Calculated properties

Within PBEsol, LaPt₃ in Pm3̄m, no. 221 (constrained to the LaSn₃ lattice) (remark: doubtful) is found to have a mean Fermi velocity of 3.190 10⁵ m/s.
Measurements on CsReO4 (orthorhombic H0_4, Pnma) find a density of 4.99 g/cm³. tetragonal CsReO₄ in I4₁/amd, no. 141 was studied in r2SCAN, where its density equals 4.94 g/cm³.
Within r2SCAN with HSE06 band edges, an oxygen interstitial in Rb₂In₂(Te₄O₁₀)(TeO₃)₂ in P1̄, no. 2 (in the growth environment that most promotes this defect) (remark: further charges may be stable) is found to have a formation energy with Fermi level at valence band top (charge +1) of 1.53 eV, a formation energy with Fermi level at valence band top (charge 0) of 2.40 eV, a formation energy with Fermi level at valence band top (charge -1) of 3.91 eV and a formation energy with Fermi level at valence band top (charge -2) of 6.40 eV.
CuPt₂RhO₆ in Cmmm, no. 65 was studied in r2SCAN+U, where its mean Bader basin volume (Cu) equals 10.1 Å³, its mean Bader basin volume (Pt) equals 12.9 Å³, its mean Bader basin volume (Rh) equals 15.0 Å³ and its mean Bader basin volume (O) equals 10.0 Å³.
Within HSE06, MgHg₂ZnSe₄ in C2, no. 5 is found to have a computed band gap of 1.38 eV.
Within r2SCAN, CuZnW₂O₈ in P1, no. 1 is found to have an energy above hull of 8 meV/atom, a cohesive energy of 5.63 eV/atom, a density of 7.83 g/cm³ and a formation energy with spin-orbit coupling of -1.953 eV/atom.
Within r2SCAN, Ta2MoOs in F-43m is found to have a formation energy of -0.14 eV/atom.
Scandium substituting for hafnium in HfCrAl₄ in Pmma, no. 51 (25% Sc doping) was studied in BLYP, where its density of states within about 0.4 eV of the Fermi level equals 0.585 states/eV per atom, its spin polarisation near the Fermi level equals -6.74 %, its net spin moment of the cell equals 4.444 μB and its largest spin moment on one atom equals 1.310 μB.
Within HSEsol, Rb2NaInI2Cl2 in P2/m is found to have a shear modulus (Hill average) of 6.57 GPa, a Young's modulus (Hill average) of 17.21 GPa, a highest zone-centre vibration of the computed cell of 165.9 cm⁻¹, a Poisson's ratio (Hill average) of 0.310, a longitudinal speed of sound in a polycrystal of 2.609 km/s and a transverse speed of sound in a polycrystal of 1.369 km/s.
Within r2SCAN+rVV10, a tetragonal ZnSnSb₂(100)/cubic GaSb(100) stack, fit 2 is found to have a shortest distance across of 2.61 Å.
Within r2SCAN+rVV10, CdI2-type ZrTe₂ is found to have a barrier to sliding of 3.64 meV/Å² and a barrier to sliding, at the harder gap if there are two of 3.64 meV/Å².
Nitrogen substituting for sulfur in Sr₃TeS₂ in Immm, no. 71 was studied in r2SCAN+rVV10 with HSE06 band edges, where its zero phonon line (electron capture at charge 0) equals 1.62 eV, its relaxation energy (electron capture at charge 0) equals 0.77 eV, its mean phonon energy (electron capture at charge 0) equals 16 meV, its lower bound on the Huang Rhys factor (electron capture at charge 0) equals 47.4, its classical barrier to nonradiative capture (electron capture at charge 0) equals 0.24 eV and its emission peak if radiative (electron capture at charge 0) equals 0.86 eV.
Within r2SCAN, Ca₂MgAl₃ in R3̄m, no. 166 (remark: metallic, and in good metals electrons carry most of the heat) is found to have an electronic thermal conductivity by Wiedemann Franz at 300 K of 58 W/(m K), a bulk over shear modulus of 1.28, a longitudinal sound speed of 6.80 km/s, a transverse sound speed of 4.20 km/s, a mean sound speed of 4.64 km/s, a Debye temperature of 488 K and a minimum lattice thermal conductivity of 1.1 W/(m K).
Within r2SCAN, PdAu₃ in I4/mmm, no. 139 is found to have a resistivity times mean free path along worst axis of 11.1 ×10⁻¹⁶ Ω m².
A (101̄4)-oriented surface of ScCu₃Al₂ in P6₃/mmc, no. 194 was studied in r2SCAN, where its surface energy equals 1.62 J/m2.
Within r2SCAN+rVV10 and r2SCAN, Mo₂Te₃Se in P3m1, no. 156 is found to have a strongest infrared line of 241 cm-1, a strongest infrared line's intensity of 281 km/mol, a total infrared intensity of 490 km/mol and a highest polar longitudinal frequency of 319 cm-1.
Nb₂NiAu in P4/mmm, no. 123 was studied in r2SCAN, where its states at the Fermi level per eV per atom of its element (Nb 4d) equals 0.77, its states at the Fermi level per eV per atom of its element (Ni 3d) equals 0.70 and its states at the Fermi level per eV per atom of its element (Au 5d) equals 0.16.
Within MACE-MPA-0 (machine-learned potential), Mg₃TaN₃ in Cmcm, no. 63 is found to have a volume of 13.1 Å³/atom.
Within r2SCAN+U, a (111)-oriented surface of TaMoO₄ in Cmmm, no. 65 (2 O termination above TaMo) is found to have a tensile surface stress averaged over directions of 0.9 N/m.
Within OFR2, In₂PAs in P3m1, no. 156 (biaxially strained by -2.4% in the (0001) plane) is found to have an energy relative to the unstrained cell of 13.66 meV/atom and a mean in-plane stress, positive in tension of -3.447 GPa.
LaCuAl₃ in I4mm, no. 107 was studied in r2SCAN, where its plasma energy equals 4.3 eV, its root mean square Fermi speed equals 0.71 ×10⁶ m/s, its coupling weighted logarithmic mean phonon energy equals 19 meV, its coupling weighted root mean square phonon energy equals 24 meV, its lambda times mean square phonon energy equals 130 meV² and its phonon energy below which half of lambda lies equals 17 meV.
Lu₂NiSn₆ in Cmmm, no. 65 was studied in r2SCAN, where its electrons per atom (filled shells, Lu 5d) equals 2.3, its band centre from the Fermi level (filled shells, Lu 5d) equals -2.56 eV, its electrons per atom (filled shells, Lu 4f) equals 14, its band centre from the Fermi level (filled shells, Lu 4f) equals -5.39 eV, its electrons per atom (filled shells, Ni 3d) equals 8.9 and its band centre from the Fermi level (filled shells, Ni 3d) equals -2.16 eV.
The (001) surface of SrPtIn in Pnma (ending in Sr over Pt) was studied in r2SCAN, where its outer atoms move out from slab middle (Sr) equals 0.07 Å.
CeCoOs in Imma, no. 74 was studied in r2SCAN, where its site moments (Ce) equals -0.60 μB, its site moments (Co) equals 1.49 μB and its site moments (Os) equals 0.20 μB.